Simulation summary

In<sub>3</sub>Mg<sub>9</sub>Sr (C2/m, no. 12) / DFT (r2SCAN) / ω<sub>p</sub>: 4.82 eV / Fermi velocity v<sub>F</sub> (rms): 7.86 ×10⁵ m/s / ρ·λ: 18.0 ×10⁻¹⁶ Ω m² / minimum plasma energy ħω_p: 4.11 eV / ω<sub>p</sub>,max: 5.96 eV / resistivity scaling figure of merit ρλ for the best axis: 13.3 ×10⁻¹⁶ Ω m²
Ba2Au5Ga2 (P4/mmm) / DFT (r2SCAN) / ω<sub>p</sub>: 5.07 eV / Fermi velocity v<sub>F</sub> (rms): 8.84 ×10⁵ m/s / ρ·λ: 17.9 ×10⁻¹⁶ Ω m² / minimum plasma energy ħω_p: 5.03 eV / ω<sub>p</sub>,max: 5.14 eV / resistivity scaling figure of merit ρλ for the best axis: 17.7 ×10⁻¹⁶ Ω m²